Computed values

1. LaCoAl intermetallic (space group P21/c): SevenNet-l3i5 (machine-learned potential) volume of the conventional unit cell 249.4 Å³, number of atoms in the cell 12, volume per atom 20.79 Å³
2. Cs2N3Br (space group P4/mbm): MACE-MPA-0 (machine-learned potential) volume of the conventional unit cell (12 atoms) 368.7 Å³, volume per atom 30.73 Å³
3. C14H17N3O2 (space group P-1): r2SCAN+rVV10 volume of the conventional unit cell 678.2 Å³, number of atoms in the cell 72
4. TiIr2Au intermetallic (space group P4/mmm): r2SCAN+SOC volume of the conventional unit cell (4 atoms) 59.69 Å³
5. Sc2MoMn (space group P4mm): PET-OMat-S (machine-learned potential) volume of the conventional unit cell 72.92 Å³, number of formula units Z 1, volume per atom 18.23 Å³
6. bismuth niobium oxide BiNbO4 (space group I41/a): DFT-r2SCAN volume of the conventional unit cell (Z = 4) 321.6 Å³
7. AuNi7Ag23KF48 (space group P-1): r2SCAN+U volume of the conventional unit cell 1094 Å³, number of atoms in the cell 80
8. cadmium zinc oxide CdZn2O3 (space group C2): DFT-PBE volume of the conventional unit cell 329.8 Å³, number of formula units Z 4, volume per atom 13.74 Å³
9. LiScRuSn intermetallic (space group F-43m): DFT-PBE volume of the conventional unit cell 272.3 Å³, number of formula units Z 4
10. HfZr5 intermetallic (space group P-62m): DFT-r2SCAN volume of the conventional unit cell (6 atoms) 139.9 Å³, volume per atom 23.31 Å³
11. NaBS2 (space group R3m): vdW-DF volume of the conventional unit cell (hexagonal axes, Z = 3) 229.2 Å³
12. titanium telluride TiTe2 (space group Fd-3m): DFT-PBEsol volume of the conventional unit cell (Z = 16) 1258 Å³
13. Mg4Co2NiZn intermetallic (space group R-3m): HSE03 volume of the conventional unit cell (hexagonal axes) 382.5 Å³, number of formula units Z 3
14. fcc Au: DFT-PBE volume of the conventional unit cell 71.77 Å³, number of atoms in the cell 4
15. Si5C4Ge (space group R3m): DFT-PBEsol volume of the conventional unit cell (hexagonal axes) 358.5 Å³, number of formula units Z 3
16. Li2Na2TeSe (space group R3m): DFT (LDA) volume of the conventional unit cell (hexagonal axes) 428.1 Å³, number of formula units Z 3
17. Y2CdP2Br2 (space group R3m): DFT (LDA) volume of the conventional unit cell (hexagonal axes, Z = 6) 1154 Å³, volume per atom 27.47 Å³
18. AlScCuSe2Te2 (space group C2): PET-MAD-S 1.6 (machine-learned potential) volume of the conventional unit cell (Z = 2) 393.1 Å³
19. BiSrO2Br (space group P21/m): DFT-PBE volume of the conventional unit cell 239.1 Å³, number of atoms in the cell 10
20. barium tin zirconium oxide Ba2SnZrO6 (space group P4/mmm): DFT-PBE volume of the conventional unit cell 150.6 Å³, number of atoms in the cell 10, volume per atom 15.06 Å³
21. cadmium thorium sulfide Cd2ThS4 (space group Cmmm): r2SCAN+D3(BJ)-ATM volume of the conventional unit cell (Z = 2) 335.8 Å³
22. zirconium fluoride Zr7F26 (space group Ibam): DFT-r2SCAN volume of the conventional unit cell 1956 Å³, number of formula units Z 4
23. barium palladium scandium selenide BaPdScSe3 (space group P21/m): r2SCAN+rVV10 volume of the conventional unit cell 300.2 Å³, number of formula units Z 2, volume per atom 25.02 Å³
24. rubidium potassium zinc sulfide RbKZnS (space group F-43m): DFT-HSE06 volume of the conventional unit cell 499.0 Å³, number of atoms in the cell 16
25. Au2AgZn intermetallic (space group P4/mmm): DFT-PBEsol volume of the conventional unit cell (4 atoms) 64.19 Å³
26. Al3Ga2SI9 (space group P1): DFT-r2SCAN volume of the conventional unit cell 643.2 Å³, number of formula units Z 1
27. barium aluminum zirconium oxide BaAl2ZrO6 (space group P4/mmm): DFT-PBE volume of the conventional unit cell (10 atoms) 108.1 Å³, volume per atom 10.81 Å³
28. ZnCd3Te2Se2 (space group C2): vdW-DF-cx volume of the conventional unit cell 483.2 Å³, number of formula units Z 2
29. scandium palladium platinum antimonide Sc2PdPtSb2 (space group Pm): DFT-r2SCAN volume of the conventional unit cell 511.4 Å³, number of atoms in the cell 24
30. Ta2FeCo5Be2 intermetallic (space group P4/mbm): DFT-r2SCAN volume of the conventional unit cell 226.0 Å³, number of formula units Z 2, volume per atom 11.30 Å³
31. hafnium zirconium titanium silicide HfZrTi2Si4 (space group Pmmm): PET-MAD-S 1.6 (machine-learned potential) volume of the conventional unit cell 128.9 Å³, number of atoms in the cell 8
32. Ce2Mn2Cu15 intermetallic (space group R-3m): DFT-PBE volume of the conventional unit cell (hexagonal axes) 816.8 Å³, number of atoms in the cell 57